{"formula": "tetragonal Al2CuCo", "sg": "P4/mmm", "xc": "PW91", "magnetic moment [μB/formula unit]": 0.38}
{"formula": "cubic Mn2CuTe4", "sg": "Fd-3m", "xc": "r²SCAN", "magnetic moment [μB/formula unit]": 7.12}